## YRhSn2 [Cmcm]
DFT-r2SCAN results
interband ε2 averaged over 800–2500 nm: 25